{"formula": "VCr5RhNi", "sg": "#25", "xc": "DFT (PBEsol)", "remark": "another spin order may be lower", "M_tot [μB per formula unit]": 0.60}
{"formula": "TlLaOSe", "sg": "#166", "xc": "r2SCAN meta-GGA", "M_tot [μB per formula unit]": 0.00}
{"formula": "Cs2NaVO4", "sg": "#11", "xc": "r²SCAN+rVV10", "M_tot [μB per formula unit]": 0.00}
{"formula": "TaOsSi", "sg": "F-43m", "xc": "r2SCAN meta-GGA", "M_tot [μB per formula unit]": 0.00}